DFT results

Compound, Space group, Case, Method, Result, experiment
sodium lanthanum oxide (NaLaO₂), I4₁/amd, -, r2SCAN meta-GGA, crystal density 4.90 g/cc; energy relative to competing phases -68 meV atom⁻¹; cohesive energy (E_coh) 5.56 eV per atom, -
CuOHCl, P2₁, -, r²SCAN+rVV10, crystal density 3.61 g/cc; energy relative to competing phases 39 meV atom⁻¹; cohesive energy (E_coh) 3.54 eV per atom, CuOHCl (hexagonal): density = 3.78 g/cm³
PdYB₄, Cmmm, -, DFT (PBE), crystal density 6.25 g/cc; energy relative to competing phases 103 meV atom⁻¹; cohesive energy (E_coh) 5.94 eV per atom; density of states at the Fermi level 0.34 per eV per atom, -
K₃BP₂, Immm, -, DFT (PBE), crystal density 1.73 g/cc; cohesive energy (E_coh) 3.04 eV per atom, "K3BP2 (monoclinic): density = 1.802 g/cm³ (single crystal, X-ray density)"
Ni₂CeSb₂, P4/nmm, -, DFT (PBE), crystal density 8.30 g/cc; energy relative to competing phases 39 meV atom⁻¹; cohesive energy (E_coh) 4.47 eV per atom; density of states at the Fermi level 1.45 per eV per atom, -
antimony trifluoride (SbF₃), P2₁/m, -, r²SCAN+D3, crystal density 4.76 g/cc, "SbF3 (orthorhombic, Ama2): density = 4.38 g/cm³ (298 K)"
VZrSi, P4/nmm, -, r2SCAN meta-GGA, crystal density 5.78 g/cc; energy relative to competing phases -68 meV atom⁻¹; cohesive energy (E_coh) 5.82 eV per atom; density of states at the Fermi level 0.43 per eV per atom, -
DyCuSb2, P4/nmm, -, r2SCAN meta-GGA, crystal density 8.59 g/cc; energy relative to competing phases 0 meV atom⁻¹; density of states at the Fermi level 0.30 per eV per atom, -
KNbO2, P63/mmc, -, r2SCAN meta-GGA, crystal density 5.39 g/cc; energy relative to competing phases 20 meV atom⁻¹; cohesive energy (E_coh) 5.57 eV per atom, -
Rb(AsF3)(BF4), R3, -, r2SCAN meta-GGA, crystal density 3.08 g/cc; energy relative to competing phases 43 meV atom⁻¹; cohesive energy (E_coh) 4.41 eV per atom, -
Li2SnTe2, P-3m1, -, r²SCAN+rVV10, crystal density 4.85 g/cc; energy relative to competing phases 31 meV atom⁻¹; cohesive energy (E_coh) 3.13 eV per atom, -
GaInO₃, Pnma, without spin polarization, DFT (PBE), crystal density 7.03 g/cc; cohesive energy (E_coh) 4.48 eV per atom, -
chromium(III) oxychloride (CrOCl), Pmmn, -, r²SCAN+rVV10, crystal density 3.64 g/cc; energy relative to competing phases 29 meV atom⁻¹; cohesive energy (E_coh) 4.70 eV per atom, density = 3.5 g/cm³
HfRu₂Ge, Fm-3m, -, r2SCAN meta-GGA, crystal density 12.54 g/cc; energy relative to competing phases -83 meV atom⁻¹; cohesive energy (E_coh) 6.40 eV per atom, -
Bi₂BaO₄, I4/mmm, -, r²SCAN+rVV10, crystal density 8.00 g/cc; energy relative to competing phases 129 meV atom⁻¹; cohesive energy (E_coh) 4.42 eV per atom, -
ordered Mg₀.₅Cd₀.₅O, P4/mmm, -, r2SCAN meta-GGA, crystal density 6.06 g/cc; energy relative to competing phases 151 meV atom⁻¹; cohesive energy (E_coh) 4.08 eV per atom, -